{"formula": "Cs2CuScCl6", "sg": "Fm-3m", "xc": "r2SCAN+rVV10 shifted to the HSE06 gap", "RI (long-wavelength limit)": 1.86, "high-frequency relative permittivity": 3.44, "refractive index n (λ = 589 nm)": 1.90, "Abbe value": 25, "E_onset (direct absorption, α = 1/μm) [eV]": 3.81, "computed absorption onset energy minus bandgap [eV]": 0.07}
{"formula": "RuAsP", "sg": "P2/m", "case": "at 600 K", "xc": "r²SCAN", "lattice thermal conductivity κL [W/m·K]": 13, "phonon thermal conductivity of the isotopically pure crystal [W/m·K]": 14, "κL at 100 nm grain size [W/m·K]": 9.3, "lattice thermal diffusivity [mm²/s]": 5.3, "CV [MJ/(m³ K)]": 2.55, "mode-heat-capacity-weighted average anharmonic linewidth as a percentage of frequency": 1.0}